PtLi$_{6}$ (C2/m) was studied in GGA-PBEsol, where its conventional cell volume (14 atoms) equals 218.0 Å³. Within GGA-PBEsol, Y$_{2}$LuRu$_{2}$In (I4/mmm) is found to have a cell volume V of 499.1 Å³ and a number of formula units Z of 4. Within LDA, Pt$_{7}$Sn (Fm$\bar{3}$m) is found to have a unit cell volume of 489.7 Å³, a number of formula units Z of 4 and a volume per atom of 15.30 Å³. Within r²SCAN, MgCdHg$_{2}$S$_{4}$ (I$\bar{4}$2m) is found to have a cell volume of 399.4 Å³ and a number of formula units Z of 2. Hf$_{2}$Rh$_{3}$Pd$_{3}$ (Pmmm) was studied in r²SCAN, where its conventional cell volume equals 123.1 Å³ and its number of atoms in the cell equals 8. Within r²SCAN, LiTlMoO4 (Cm) is found to have a volume of the conventional unit cell of 250.5 Å³ and a number of formula units Z of 2. Within r²SCAN, MoCoSi (P4/nmm) is found to have a volume of the unit cell (Z = 2) of 75.14 Å³. Within GGA-PBEsol, RbLiPbCl$_{6}$ (P312) is found to have a volume of the unit cell of 273.3 Å³, a number of atoms in the cell of 9 and a volume per atom of 30.37 Å³. La$_{3}$LuO$_{6}$ (Pm) was studied in r²SCAN, where its unit cell volume equals 155.6 Å³ and its number of atoms in the cell equals 10. Within HISS, lanthanum oxytelluride (La$_{2}$O$_{2}$Te) (P$\bar{3}$m1) is found to have a cell volume of 112.1 Å³ and a number of atoms in the cell of 5. TiO2 (I4/mmm) was studied in r²SCAN, where its unit cell volume (Z = 8) equals 284.4 Å³. Within r²SCAN, Sc$_{4}$Ir$_{2}$Si (R$\bar{3}$m) is found to have a cell volume (hexagonal axes, 21 atoms) of 394.6 Å³ and a volume per atom of 18.79 Å³. rock salt lutetium monobismuthide was studied in GGA-PBE, where its unit-cell volume (8 atoms) equals 242.6 Å³ and its volume per atom equals 30.32 Å³. CaGeSi (P$\bar{6}$m2) was studied in r²SCAN, where its unit cell volume equals 65.40 Å³ and its number of atoms in the cell equals 3. Ba$_{4}$Hf$_{3}$O$_{8}$(O$_{2}$)$_{2}$ (C2/m) was studied in r2SCAN+rVV10, where its cell volume equals 566.6 Å³, its number of formula units Z equals 2 and its volume per atom equals 14.91 Å³. Au$_{4}$N$_{3}$Br$_{2}$Cl (C2) was studied in r²SCAN, where its unit cell volume (Z = 2) equals 396.8 Å³.